Within r²SCAN+rVV10, C18H14ClP (#2) is found to have a calculated minimum vertical gap between the valence and conduction bands of 3.43 eV.
MgMnAu2O6 (#15) was studied in r²SCAN+U shifted to the HSE06 gap, where its long-wavelength index of refraction equals 2.52, its ε∞ equals 6.34, its refractive index at 589 nm equals 2.76, its long-wavelength birefringence equals 0.529, its 589 nm birefringence equals 0.674 and its threshold energy for direct absorption of 1 per micrometer equals 2.45 eV.
Within r²SCAN, Pd14AuAl (Amm2) is found to have a Pd 4d partial density of states at the Fermi level per eV per Pd atom of 1.21, an Au 5d partial density of states at the Fermi level per eV per Au atom of 0.25 and an Al 3p partial density of states at the Fermi level per eV per Al atom of 0.17.
the BaIrP(110) surface (#198) (Ba termination above BaIrP) was studied in r²SCAN, where its surface energy σ equals 0.96 J/m².